Computed values

[r²SCAN+rVV10] Mn₂TaSe₆ [C2/m, monoclinic]: sliding barrier ΔE_slide = 2.69 meV/Å^2
[r²SCAN+rVV10] Mg₂HfN₂ [P3̄m1, trigonal]: sliding barrier ΔE_slide = 7.12 meV/Å^2, interlayer slip barrier (harder-to-shear interface if there are two) = 7.12 meV/Å^2
[optB86b-vdW] Sn2O3 [R-3]: sliding barrier ΔE_slide = 2.26 meV/Å^2
[r²SCAN+D4] YNHCl [R3̄m, rhombohedral]: sliding barrier ΔE_slide = 1.09 meV/Å^2, interlayer slip barrier (harder-to-shear interface if there are two) = 1.09 meV/Å^2
[r²SCAN+U+rVV10] SrV₂F₁₂ [C2/c, monoclinic]: sliding barrier ΔE_slide = 1.88 meV/Å^2, interlayer slip barrier (harder-to-shear interface if there are two) = 1.88 meV/Å^2
[r²SCAN+rVV10] CaAu(BF₄)F₆ [R3̄, rhombohedral]: sliding barrier ΔE_slide = 1.68 meV/Å^2, interlayer slip barrier (harder-to-shear interface if there are two) = 1.68 meV/Å^2
[r²SCAN+rVV10] orthorhombic Bi₂S₃: sliding barrier ΔE_slide = 7.10 meV/Å^2, interlayer slip barrier (harder-to-shear interface if there are two) = 7.10 meV/Å^2
[r²SCAN+rVV10] FeTaTe₂ [P2₁/c, monoclinic]: sliding barrier ΔE_slide = 4.34 meV/Å^2, interlayer slip barrier (harder-to-shear interface if there are two) = 4.34 meV/Å^2
[r²SCAN+D4] AsSe₂ [C2/m, monoclinic]: sliding barrier ΔE_slide = 2.57 meV/Å^2, interlayer slip barrier (harder-to-shear interface if there are two) = 2.57 meV/Å^2
[DFT-r2SCAN] CrSe₂ [P3̄m1, trigonal]: sliding barrier ΔE_slide = 4.00 meV/Å^2, interlayer slip barrier (harder-to-shear interface if there are two) = 4.00 meV/Å^2
[r²SCAN+rVV10] K₈HO₃ [R3̄m, rhombohedral]: sliding barrier ΔE_slide = 0.05 meV/Å^2, interlayer slip barrier (harder-to-shear interface if there are two) = 0.05 meV/Å^2
[r²SCAN+rVV10] Ni₂Te₄Br [Cmcm, orthorhombic]: sliding barrier ΔE_slide = 1.45 meV/Å^2, interlayer slip barrier (harder-to-shear interface if there are two) = 1.45 meV/Å^2
[r²SCAN+rVV10] MnPt₂Se₆ [P3̄1m, trigonal]: sliding barrier ΔE_slide = 3.26 meV/Å^2
[r²SCAN+U+rVV10] Mn₇Sb₁₀O₁₈I₈ [P1̄, triclinic]: sliding barrier ΔE_slide = 6.10 meV/Å^2